Simulation summary

Compound & Space group & Case & expt. & Theory & Remark & Result \\
\hline
MoSTe & - & free-standing 2D crystal, bilayer, 0° twist, Te at the hollow site & - & r2SCAN+D3(BJ) & - & calculated energy band gap 0.00 eV \\
SbPSO7 & #1 & - & - & r2SCAN+rVV10, calibrated & - & IS (121Sb) -8.24 mm/s \\
cubic perovskite RbPdF3 & - & - & density = 5.16 g/cm³ (cubic perovskite, single crystal, pycnometry) & PBE & - & calculated density 5.00 g cm⁻³; energy above the convex hull of competing phases 56 meV per atom; energy of cohesion 3.45 eV atom⁻¹ \\
Rb2(N3)I & #127 & - & - & r2SCAN+rVV10 & - & V/N 25.5 Å³/atom \\
ordered Sc0.5In0.5N & #123 & - & - & PBEsol & - & length of lattice vector a 3.214 Å; cell length c 4.600 Å; calculated density 6.564 g cm⁻³; average nearest-neighbor distance 2.272 Å; smallest first-neighbour distance of nitrogen 2.272 Å; distance from N to its farthest first-shell neighbor 2.300 Å \\
La2MnAs2S & #63 & - & - & r2SCAN & - & calculated density 5.54 g cm⁻³; energy of cohesion 4.85 eV atom⁻¹; Fermi-level density of states 0.02 per eV per atom \\
NbTaRuC & #187 & - & - & PBEsol & without LO-TO splitting & highest phonon wavenumber at q = 0 (without LO–TO splitting) 657 1/cm \\
Hf2SnS6 & #164 & - & - & evGW0 from PBE & - & minimum direct band gap (evGW0) 2.82 eV \\
LuYCl6 & #146 & - & - & r2SCAN+rVV10 & - & net magnetic moment μ 0.00 μB per atom \\
V3MoN4 & P63/mmc & - & - & PBE & - & shear modulus G 263.7 GPa; Young's modulus 628 GPa \\
2H-SnS2 & P-3m1 & -1% biaxial strain in the (0001) plane & - & PET-OMat-S+D3(BJ) (machine-learned potential) & - & lowest ω_opt(Γ) (< 0 if imaginary) 202.7 1/cm \\
Na2Ti2Sb2O & #139 & -2.4% (001) biaxial strain & - & PBE & - & out-of-plane strain normal to (001) 2.778 % \\
tantalum pentoxide & #5 & - & Ta2O5 (phase not stated): formation enthalpy = -2090 kJ/mol, or -3.09 eV/atom (298 K) & r2SCAN+rVV10 & - & enthalpy of formation -2.73 eV atom⁻¹ \\
PbZnTe2 & #187 & at a pressure of 1 GPa & - & PET-OMat-S+D3(BJ) (machine-learned potential) & - & V/N 34.1 Å³/atom \\
PbBi2S4 & #166 & - & - & PBEsol & - & static k value 53.2 \\
Li4CuCl5 & #10 & - & - & r2SCAN & - & calculated density 2.57 g cm⁻³; energy of cohesion 3.42 eV atom⁻¹ \\
LiYSe2 & #166 & - & - & HSE06 & - & calculated energy band gap 2.34 eV \\
titanium monosilicide & #198 & - & TiSi (orthorhombic, Pnma): formation enthalpy = -0.85 eV/atom & PBE & - & enthalpy of formation -0.49 eV atom⁻¹ \\
Rb3GaTe3 & #176 & - & - & r2SCAN & - & enthalpy of formation -1.01 eV atom⁻¹ \\
KPtSi2 & #166 & - & - & r2SCAN+rVV10 & - & net magnetic moment μ 0.00 μB per atom \\
KAuS2 & #12 & - & - & HSE06 & - & calculated energy band gap 1.51 eV \\
cesium magnesium iodide & #221 & - & - & r2SCAN & - & calculated density 4.41 g cm⁻³; energy above the convex hull of competing phases 50 meV per atom; energy of cohesion 2.66 eV atom⁻¹ \\
SrGe6N8 & #44 & lattice parameters set to SrSi6N8 values & - & PBEsol & - & CBM effective mass 1.16 m_e \\
Sr2FeVO6 & Cmmm & - & - & r2SCAN+U & - & max. atomic moment 3.84 μ_B; magnetization 0.00 T; energy advantage of parallel spin alignment over the best alternative arrangement -202 meV per magnetic atom \\
Sc2GaN3 & #164 & - & - & PBEsol & - & length of lattice vector a 3.124 Å; cell length c 7.491 Å; calculated density 5.289 g cm⁻³; average nearest-neighbor distance 2.183 Å \\
KCuCdTe2 & #119 & - & - & r2SCAN+rVV10 & - & V/N 28.7 Å³/atom \\
LiPd4InSi & #123 & - & - & phonons alone in r2SCAN, at 300 K & - & electron λ_mfp (300 K, r2SCAN) 22.8 nm \\
ReIrSi2 & #4 & - & - & r2SCAN+rVV10 & - & calculated density 13.29 g cm⁻³; energy above the convex hull of competing phases 103 meV per atom; energy of cohesion 6.74 eV atom⁻¹ \\
ScCoC2 & #38 & - & - & r2SCAN & - & mean linear thermal expansion coefficient at 300 K within the full quasi-harmonic approximation (r2SCAN) 8.1 ×10⁻⁶ K⁻¹; absolute ratio of negative- to positive-Grüneisen mode contributions to thermal expansion at 300 K, calculated with r²SCAN 4 % \\
Y3AlC3 & #51 & - & - & r2SCAN+rVV10 & - & calculated density 4.39 g cm⁻³; energy above the convex hull of competing phases -10 meV per atom; energy of cohesion 6.23 eV atom⁻¹; Fermi-level density of states 0.29 per eV per atom \\
Lu2CdO4 & #227 & - & - & PBE & - & calculated density 8.30 g cm⁻³; energy above the convex hull of competing phases 32 meV per atom; energy of cohesion 5.86 eV atom⁻¹ \\
PtSnS & #29 & - & PtSnS (orthorhombic): density = 10.06 g/cm³ (X-ray density) & PBE & - & calculated density 9.63 g cm⁻³; energy of cohesion 4.49 eV atom⁻¹ \\